compound, symmetry, case, functional, remark, calculated band gap [eV], lab value
BaAsH, R3m, -, DFT (LDA), -, 0.3, -
Er₅Ru₂O₁₂, C2/m, -, DFT-HSE06, 4f levels left out, 2.3, -
InBrF, C2/m, -, DFT-HSE06, -, 3.2, -
La₃Ta₂N₅S₂, I4/mmm, -, DFT-HSE06, -, 1.1, -
L10 FePt, -, +1.5% shear strain between [110] and [001], DFT-PBEsol, -, 0.0, -
Ir10NiPt, I4/mmm, -, DFT-HSE06, -, 0.0, -
NiAs-type CrSe, P63/mmc, -, DFT-HSE06, not the ground state, 0.0, -
Li(H₂SeO₃)(HSeO₃), Pc, on the r2SCAN structure, DD-RSH-CAM with spin-orbit coupling, -, 7.9, "optical gap 4.9 eV (single crystal, 293 K, optical absorption edge)"